| crystal | symmetry | system | functional | remark | result |
|---|---|---|---|---|---|
| Na2SrMg(PO4)2 | C2/c | - | r2SCAN | - | vibrational contribution to the free energy at 50 K 80 meV per atom; vibrational contribution to the free energy at 100 K 79 meV per atom; vibrational contribution to the free energy at 200 K 69 meV per atom; vibrational contribution to the free energy at 298 K 53 meV per atom; vibrational contribution to the free energy at 600 K -31 meV per atom; vibrational contribution to the free energy at 1000 K -195 meV per atom |
| ordered zinc blende In0.5Ga0.5As | - | diffusion of interstitial Ru, q=+1, unpaired electrons: 1 | r2SCAN | The search reached its limit of time before it had tried every likely hop, so a lower path is likelier than usual | migration energy in the (0 0 1) plane 0.48 eV |
| Ba3ZnO4 (0001) surface | R-3c | terminated by half a plane of O over Ba3ZnO3, from the bulk band edges | r2SCAN | - | surface EA 0.5 eV |
| Ca7RhN6 | Ibam | - | r2SCAN | - | magnetization M 0.0 μB/atom |
| RbLiGa2Te4 | P31 | - | HSE06 | - | magnetization M 0.0 μB/atom |
| HfGe | Pnma | - | PET-MAD-S 1.6 (machine-learned potential) | - | E_f -0.7 eV atom⁻¹ |
| La4CoPd3 | Pmm2 | - | r2SCAN | - | La 5d electron count per atom (filled states) 2.2; occupied La 5d band centre relative to EF -2.01 eV; La 4f electron count per atom (filled states) 0.2; occupied La 4f band centre relative to EF -1.93 eV; Co 3d electron count per atom (filled states) 7.8; occupied Co 3d band centre relative to EF -1.68 eV |
| La2ZrO5 | Pnma | electron transport | HSE06+SOC | - | thermoelectric power (TEP) at 900 K with doping of 1e+18 per cubic centimetre -752 μV K⁻¹; thermoelectric power (TEP) at 900 K with doping of 1e+19 per cubic centimetre -554 μV K⁻¹; thermoelectric power (TEP) at 900 K with doping of 1e+20 per cubic centimetre -356 μV K⁻¹; thermoelectric power (TEP) at 900 K with doping of 1e+21 per cubic centimetre -157 μV K⁻¹ |
| Y2MgZr3N6 | C2/m | - | r2SCAN | - | avg. Bader vol. (Y) 12.6 Å3; avg. Bader vol. (Mg) 5.2 Å3; avg. Bader vol. (Zr) 11.3 Å3; avg. Bader vol. (N) 14.7 Å3 |
| Ce4FeO10 | P2/c | - | r2SCAN+U | - | energy above the hull (EAH) 124 meV per atom; mass density 6.77 g cm⁻³ |
| Sr2MgIn | Fm-3m | - | r2SCAN | - | reflectance at 450 nm 66 %; reflectance at 550 nm 65 %; reflectance at 633 nm 60 %; reflectance at 650 nm 60 % |
| Cs2RuCl5Br | I4mm | uniaxial strain ε = +0.75% along [100] | PET-OMat-S (machine-learned potential) | - | E(ε) − E(0) 0.081 meV per atom; σ (uniaxial, tension positive) 0.099 GPa |